Calculated properties

[HSE06 hybrid DFT] rubidium chromium vanadium chloride RbCrVCl₆ in P312, #149: maximum site-projected spin moment = 2.866 μB
[r2SCAN meta-GGA] Mg₂₄CSe₂₃ in R3, #146: maximum site-projected spin moment = 1.199 μB
[r2SCAN meta-GGA] Y2MnS4 in Fd-3m: maximum site-projected spin moment = 4.372 μB
[r2SCAN meta-GGA] AlNbO4 in P2, F substituting for O (site 4 of 6), 1 in 24 (remark: doubtful: differences from other cells or methods may come from unequal k-meshes, smearings or other settings): maximum site-projected spin moment = 0.370 μB
[PBEsol+SOC] La₂Mn₂O₃Te₂ in I4/mmm, #139, -2.4% biaxial strain in the (100) plane: maximum site-projected spin moment = 4.080 μB, max. abs. orbital moment on a single atom = 0.032 μB
[HSE06 hybrid DFT] LaMn2Sn2N in Cmmm: maximum site-projected spin moment = 3.601 μB
[DFT (PBEsol)] barium tin manganese oxide Ba₂SnMnO₆ in Fm3̄m, #225 (remark: not the ground state): maximum site-projected spin moment = 2.486 μB
[HSE06 hybrid DFT] Cr3GaTiSe8 in R3m, spins up-up-down: maximum site-projected spin moment = 3.031 μB
[mTASK] nickel titanate in R32, #155, R32 order with 75% unlike pairs: maximum site-projected spin moment = 1.712 μB; vs observed: NiTiO3 (trigonal, R-3): ordered moment 2.2 μB (for Ni, 4.2 K)
[HSE06 hybrid DFT] Cu4As6N12O in I-43m: maximum site-projected spin moment = 0.544 μB
[HISS] Ti2Br5Cl in Amm2, on the lattice of Zr2Br5Cl: maximum site-projected spin moment = 0.888 μB
[PBEsol+SOC] barium copper oxide BaCu₃O₄ in Cmmm, #65, +2.25% uniaxial strain along [001] (remark: doubtful): maximum site-projected spin moment = 0.206 μB
[r²SCAN+D3(BJ)] V₂Se₂BrCl in Pm, #6: maximum site-projected spin moment = 1.971 μB
[DFT (PBEsol)] cesium hexafluoromanganate(IV) in P3̄m1, #164: maximum site-projected spin moment = 2.696 μB, optical transition energy (median) = 10.68 eV
[HSE06 hybrid DFT] Cs₂NaVClF₅ in I4mm, #107, spins alternating (001) planes: maximum site-projected spin moment = 1.866 μB
[r²SCAN+D3(BJ)-ATM] vanadium oxide VO₃ in C2/m, #12: maximum site-projected spin moment = 0.654 μB